crystal, space group, method, result, expt.
Fe4MgY, F-43m, r²SCAN, magnetisation 1.13 T; spin polarisation at Fermi level -49 %, -
Ba4Zn, Pm-3m, r²SCAN, magnetisation 0.020 T; spin polarisation at Fermi level -15 %, -
Mn3O4, I4_1/amd, r2SCAN+U, magnetisation 0.00 T; lead of parallel spins over the best other order -44 meV per magnetic atom, "saturation magnetisation 0.274 T (body-centred tetragonal, 0 K)"
WFeRh2, P4/mmm, r²SCAN, magnetisation 0.42 T; spin polarisation at Fermi level -37 %, -
Al2MnRh, P4/mmm, r²SCAN, magnetisation 0.56 T; spin polarisation at Fermi level -14 %, -
Tl2U2HfSe6, C2/m, r2SCAN+rVV10, magnetisation 0.21 T, -
Br4CClSc2Y2, C2/m, r2SCAN+rVV10, magnetisation 0.020 T; spin polarisation at Fermi level 11 %, -
B2O6PaSr, R-3, r²SCAN, magnetisation 0.086 T, -
CoPdRh, P3m1, r²SCAN, magnetisation 0.94 T; spin polarisation at Fermi level -47 %, -
Ni5Pt2Zn2, P-1, r²SCAN, magnetisation 0.33 T; spin polarisation at Fermi level -55 %, -
Ti2Ni3Rh3, Pmmm, r²SCAN, magnetisation 0.21 T; spin polarisation at Fermi level -24 %, -
Ce2O2Po, I4/mmm, r²SCAN, magnetisation 0.21 T, -
Mn3Ni, Fm-3m, r²SCAN, magnetisation 1.03 T; spin polarisation at Fermi level -10 %, -
Fe3MnTa4, P4/mmm, r²SCAN, magnetisation 0.29 T; spin polarisation at Fermi level 59 %, -
NiS4V2, C2/m, r²SCAN, magnetisation 0.21 T; spin polarisation at Fermi level 100 %, -
Sc3TiCu2, P4mm, r²SCAN, magnetisation 0.22 T; spin polarisation at Fermi level 14 %, -
Hf2Se6V, C2/m, r2SCAN+rVV10, magnetisation 0.063 T; spin polarisation at Fermi level 66 %, -
O6ScSr2U, P2_1/c, r2SCAN+U, magnetisation 0.081 T, -
CaNi2O4, C2/m, r2SCAN+U, magnetisation 0.30 T, -
IrNi8, I4/mmm, r²SCAN, magnetisation 0.85 T; spin polarisation at Fermi level -69 %, -
FePd14Zn, Amm2, r²SCAN, magnetisation 0.37 T; spin polarisation at Fermi level -65 %, -
Mn9NbTa2, P1, r²SCAN, magnetisation 0.29 T; spin polarisation at Fermi level 16 %, -
Mn3S8Te, R-3m, r2SCAN+rVV10, magnetisation 0.44 T; spin polarisation at Fermi level 100 %, -
Fe6Pd12Zn, R-3, r²SCAN, magnetisation 0.99 T; spin polarisation at Fermi level -54 %, -
HNp3S6, Cmc2_1, r²SCAN, magnetisation 0.50 T; spin polarisation at Fermi level 100 %, -
In3TiCl6, P21/c, r2SCAN+U+rVV10, magnetisation 0.043 T, -
Fe2N, P-1, r²SCAN, magnetisation 1.19 T; spin polarisation at Fermi level -33 %, "Fe2N (ζ, Pbcn): saturation moment per atom 0.033 μB"
AlCrSe3, Pnma, r²SCAN, magnetisation 0.29 T, -
Ag3LaY2, P4/mmm, r²SCAN, magnetisation 0.013 T; spin polarisation at Fermi level 5 %, -
Se6U2Zr, C2/m, r2SCAN+rVV10, magnetisation 0.18 T, -
RbPu2Br6, P-31m, r2SCAN+U, magnetisation 0.34 T, -
Fe3Ge, Pmmn, r²SCAN, magnetisation 1.85 T; spin polarisation at Fermi level -24 %, "Fe3Ge (hexagonal D0_19 (ε), P63/mmc): saturation moment per atom 1.65 μB (0 K)"